LaTaGe3 (P63/mmc)
functional: r2SCAN meta-GGA
mean ε2 over 800–2500 nm (interband only, no Drude term): 23

TiNbC2 (R-3m)
functional: r2SCAN meta-GGA
400–700 nm absorption cross section per volume of a sphere in water in the small-particle limit: 9.4 μm²/μm³
700–1350 nm absorption cross section per volume of a sphere in water in the small-particle limit: 11 μm²/μm³

MnCuGa (P63/mmc), +2.4% (11-20) biaxial strain
functional: r2SCAN meta-GGA
length of lattice vector a: 4.222 Å
c: 5.558 Å
calculated density: 7.428 g cm⁻³
mean nearest-neighbor separation: 2.522 Å
shortest center-to-vertex distance in the Cu coordination polyhedron: 2.405 Å
longest Cu–neighbour distance in the first coordination sphere: 2.846 Å

NiPd3Ge4 (Pm)
functional: SevenNet-l3i5 (machine-learned potential)
lowest ω_opt(Γ) (< 0 if imaginary): 68.04 cm⁻¹

WS1.872O0.128 (R3m), statistically disordered mixed crystal
functional: r²SCAN+rVV10
mean separation between nearest-neighbor tungsten and sulfur atoms: 2.41 Å
mean separation between nearest-neighbor tungsten and oxygen atoms: 2.07 Å

ScNi3Cu2 (P6/mmm)
functional: r2SCAN meta-GGA
average QTAIM atomic volume of Sc: 11.1 Å3
average QTAIM atomic volume of Ni: 13.6 Å3
average QTAIM atomic volume of Cu: 12.8 Å3

Sr3TiAl2O9 (P-3m1), +1% (0001) biaxial strain
functional: HSE06 hybrid DFT
electronic density of states near the Fermi level (within about 0.4 eV): 0.406 states/eV per atom
E(ε) − E(0): 2.443 meV/atom
avg. in-plane stress (+ = tension): 3.400 GPa

CdBeS2 (Pna21)
functional: Boltzmann equation in r²SCAN
proportion of κL due to wave-like phonon tunnelling at 300 K (Boltzmann equation, r2SCAN): 1.97 %
ratio of κL in the most conductive direction to that in the least conductive at 300 K (Boltzmann transport, r²SCAN): 1.20
lowest directional κL at 300 K (r2SCAN, phonon BTE): 6.98 W m⁻¹ K⁻¹
⟨Γ/ω⟩ (phonon BTE, r2SCAN, 300 K): 1.19 %
isotropic average of the lattice thermal conductivity at 300 K at the r2SCAN level: 7.67 W m⁻¹ K⁻¹

SrWN3 (P21/c)
functional: G0W0 from r²SCAN
calculated Eg,dir − Eg (G0W0, no excitonic effects): 0.15 eV

YScCu (Pnma)
functional: r2SCAN meta-GGA
average QTAIM atomic volume of Y: 18.9 Å3
average QTAIM atomic volume of Sc: 14.4 Å3
average QTAIM atomic volume of Cu: 33.6 Å3

Na2Ba2B10O17(OH)2 (C2), (10-1)-oriented surface, terminated by OH (out of BOH), with O, BaBO2, B, B (out of BOH) and BO2 beneath, from the bulk band edges
functional: r2SCAN meta-GGA
conduction band minimum below the vacuum level: 1.0 eV

CaB2HfO6 (R-3c), -3.6% (0001) biaxial strain
functional: r²SCAN+SOC
cell volume per atom: 11 Å3/atom

Sr6La2Al5Ta3O24 (R-3m)
functional: r2SCAN meta-GGA
occupation n_5d per La atom: 1.1
mean energy of the filled lanthanum 5d states measured from the valence band edge: -2.52 eV
occupation n_4f per La atom: 0.2
mean energy of the filled lanthanum 4f states measured from the valence band edge: -1.53 eV
occupation n_3p per Al atom: 0.6
mean energy of the filled aluminum 3p states measured from the valence band edge: -4.11 eV

Ni6Sn2B (Fm-3m)
functional: r2SCAN meta-GGA
400–700 nm absorption cross section per volume of a sphere in water in the small-particle limit: 23 μm²/μm³
700–1350 nm absorption cross section per volume of a sphere in water in the small-particle limit: 6.4 μm²/μm³

NaErS2 (R-3m)
functional: r2SCAN meta-GGA
hole Fröhlich polaron binding energy: 85 meV
electron polaron binding energy (Fröhlich model): 72 meV

MnPtF6 (R-3), 600 K
functional: r²SCAN+U
median phonon mean free path for heat conduction: 9.7 nm
median velocity of the phonons responsible for heat conduction: 2.6 km/s
median lifetime of heat-carrying phonons: 3.5 ps

full-Heusler Fe2NbGa
functional: r2SCAN meta-GGA
shortest Fe–Ga distance: 2.60 Å
shortest Fe–Nb distance: 2.60 Å

YPd6Cu6 (Immm)
functional: r2SCAN meta-GGA
stiffness coefficient c44: 45.8 GPa
stiffness coefficient c55: 49.1 GPa
stiffness coefficient c66: 53.1 GPa

gold(111) (Fm-3m)/RbAgO(101) (I4/mmm)
functional: r²SCAN+rVV10
remark: this method failed a lab check: work of separation
work of separation per unit area: 0.772 J m-2

Pt3Ni4Ge4 (P3m1), uniaxial strain ∥ [0001]: +0.8%
functional: DFT (PBEsol)
cell volume per atom: 14 Å3/atom

Zr4Ni4GaGe2As (I-42m), (110) surface, no spin
functional: r2SCAN meta-GGA
remark: may be polar
specific surface energy: 2.2 J m-2

Cu2WTe4 (I-42m)
functional: r²SCAN and r²SCAN+rVV10
remark: signs depend on the cell's orientation
linear electro-optic coefficient r41: -4.28 pm/V
linear electro-optic coefficient r63: -3.39 pm/V

Hf5C4N (C2/m)
functional: r2SCAN meta-GGA
enthalpy of formation: -1.3 eV/atom

Ca3B2N4 (Pnnm), Pm_Ca, 2a (0, 0, 0)
functional: r²SCAN with HSE06 band edges
remark: further charges may be stable
no-phonon line energy for hole trapping by the defect in charge state 0: 3.03 eV
Franck-Condon shift dFC for capture of a hole by a center of charge 0: 0.65 eV
average vibrational quantum for hole capture by a center of charge 0: 71 meV
HR factor S, lower limit (h⁺ capture, charge state 0): 9.2
classical activation barrier to radiationless hole capture at a centre of charge 0: 2.17 eV
Eem (radiative h⁺ capture, initial charge 0): 2.38 eV

cupric selenite (CuSeO3) (P21/m)
functional: r²SCAN with spin–orbit coupling
Cu orbital magnetic moment (spin quantization axis along [1 0 0.60]): 0.025 Bohr magnetons
orbital moment μL of Cu for b-axis magnetisation: 0.046 Bohr magnetons

lead(II) titanate (PbTiO3) (P2/c)
functional: r2SCAN meta-GGA
stiffness coefficient c44: 19.2 GPa
stiffness coefficient c55: 37.1 GPa
stiffness coefficient c66: 29.1 GPa
stiffness coefficient c15: 15.8 GPa
stiffness coefficient c25: -2.3 GPa
stiffness coefficient c35: 27.9 GPa

BaYIn (P4/nmm)
functional: r2SCAN meta-GGA
ρλ along the worst axis: 219 ×10⁻¹⁶ Ω m²

Ti6PtAl (Pm-3)
functional: AM05
electronic density of states near the Fermi level (within about 0.2 eV): 1.438 states/eV per atom

Fe6Co (R-3m), 4.5 GPa
functional: HSE06 hybrid DFT
calculated band gap: 0.0 eV

Cs2BeF4 (Pnma)
functional: r2SCAN meta-GGA
Pugh ratio (K/G): 2.18
longitudinal sound velocity: 3.24 km/s
shear sound velocity: 1.73 km/s
mean sound speed: 1.93 km/s
Debye temp.: 215 K
κph,min: 0.52 W m⁻¹ K⁻¹

RbLa(CO3)2 (C2/c)
functional: r2SCAN meta-GGA
E_hull: 0.0 meV/atom
cohesive energy Ec: 6.01 eV/atom
calculated density: 3.81 g cm⁻³

ZnCN2 (I-42d), interstitial N
functional: r²SCAN with HSE06 band edges
charge-state transition level (+/-) referenced to the VBM: 2.44 eV
charge-state transition level (+/-) under the CBM: 2.46 eV
charge-state transition level (-/3-) referenced to the VBM: 3.47 eV
charge-state transition level (-/3-) under the CBM: 1.43 eV